r2SCAN predicts that tetragonal tantalum diboride (I4_1/amd) has a rms displacement along one axis at 298 K (Ta) of 0.048 Å and a rms displacement along one axis at 298 K (B) of 0.059 Å.
r2SCAN+rVV10 predicts that hexagonal LiMnO4·3H2O (P6_3mc) has a rms displacement along one axis at 298 K (Li) of 0.139 Å, a rms displacement along one axis at 298 K (Mn) of 0.112 Å, a rms displacement along one axis at 298 K (O) of 0.142 Å and a rms displacement along one axis at 298 K (H) of 0.199 Å.
r2SCAN+rVV10 gives monoclinic C2FKO4Sn (P2_1/c) a rms displacement along one axis at 298 K (K) of 0.147 Å, a rms displacement along one axis at 298 K (Sn) of 0.136 Å, a rms displacement along one axis at 298 K (C) of 0.128 Å, a rms displacement along one axis at 298 K (O) of 0.155 Å and a rms displacement along one axis at 298 K (F) of 0.160 Å.
r2SCAN+rVV10 predicts that Sb4Se3 (R-3m) has a rms displacement along one axis at 298 K (Sb) of 0.134 Å and a rms displacement along one axis at 298 K (Se) of 0.114 Å.
r2SCAN predicts that monoclinic MgO8P2Sn (C2/m) has a rms displacement along one axis at 298 K (Mg) of 0.087 Å, a rms displacement along one axis at 298 K (Sn) of 0.062 Å, a rms displacement along one axis at 298 K (P) of 0.062 Å and a rms displacement along one axis at 298 K (O) of 0.080 Å.
r2SCAN+rVV10 gives tetragonal GeMnTe4Tl2 (I-42m) a rms displacement along one axis at 298 K (Tl) of 0.201 Å, a rms displacement along one axis at 298 K (Mn) of 0.157 Å, a rms displacement along one axis at 298 K (Ge) of 0.126 Å and a rms displacement along one axis at 298 K (Te) of 0.135 Å.
r2SCAN gives tetragonal Cu2GeMnS4 (I-42m) a rms displacement along one axis at 298 K (Cu) of 0.125 Å, a rms displacement along one axis at 298 K (Mn) of 0.112 Å, a rms displacement along one axis at 298 K (Ge) of 0.088 Å and a rms displacement along one axis at 298 K (S) of 0.097 Å.
r2SCAN predicts that rhombohedral AlPSeZn (R3m) has a rms displacement along one axis at 298 K (Zn) of 0.106 Å, a rms displacement along one axis at 298 K (Al) of 0.088 Å, a rms displacement along one axis at 298 K (P) of 0.084 Å and a rms displacement along one axis at 298 K (Se) of 0.090 Å.
r2SCAN+rVV10 gives K6O2IBr (P4/mmm) a rms displacement along one axis at 298 K (K) of 0.183 Å, a rms displacement along one axis at 298 K (O) of 0.116 Å, a rms displacement along one axis at 298 K (I) of 0.147 Å and a rms displacement along one axis at 298 K (Br) of 0.179 Å.
r2SCAN gives rhombohedral Nb2Ru3Sn2 (R3m) a rms displacement along one axis at 298 K (Nb) of 0.060 Å, a rms displacement along one axis at 298 K (Ru) of 0.057 Å and a rms displacement along one axis at 298 K (Sn) of 0.063 Å.
r2SCAN+U gives rhombohedral cobalt(II) oxide (R-3m) a rms displacement along one axis at 298 K (Co) of 0.067 Å and a rms displacement along one axis at 298 K (O) of 0.075 Å.
r2SCAN predicts that monoclinic Ca2CuO6Ru (P2_1/c) has a rms displacement along one axis at 298 K (Ca) of 0.081 Å, a rms displacement along one axis at 298 K (Cu) of 0.063 Å, a rms displacement along one axis at 298 K (Ru) of 0.057 Å and a rms displacement along one axis at 298 K (O) of 0.082 Å.
r2SCAN+rVV10 predicts that Ba2Zn2Sb2O (P63/mmc) has a rms displacement along one axis at 298 K (Ba) of 0.098 Å, a rms displacement along one axis at 298 K (Zn) of 0.100 Å, a rms displacement along one axis at 298 K (Sb) of 0.090 Å and a rms displacement along one axis at 298 K (O) of 0.098 Å.
r2SCAN+U predicts that MnTi2O5 (C2/c) has a rms displacement along one axis at 298 K (Mn) of 0.080 Å, a rms displacement along one axis at 298 K (Ti) of 0.067 Å and a rms displacement along one axis at 298 K (O) of 0.077 Å.
r2SCAN+rVV10 predicts that rhombohedral ordered MgTe0.5S0.5 (R3m) has a rms displacement along one axis at 298 K (Mg) of 0.128 Å, a rms displacement along one axis at 298 K (Te) of 0.124 Å and a rms displacement along one axis at 298 K (S) of 0.115 Å.
r2SCAN predicts that trigonal AgCaF6La (P3) has a rms displacement along one axis at 298 K (Ag) of 0.280 Å, a rms displacement along one axis at 298 K (Ca) of 0.091 Å, a rms displacement along one axis at 298 K (La) of 0.078 Å and a rms displacement along one axis at 298 K (F) of 0.105 Å.